First-principles data

According to r2SCAN+U, MnNb4O12 (P1) (at 300 K) has a lattice thermal conductivity (κl) along [100] of 5.2 W m⁻¹ K⁻¹, a b-axis lattice thermal conductivity of 5.0 W m⁻¹ K⁻¹ and a κL along c of 4.0 W m⁻¹ K⁻¹.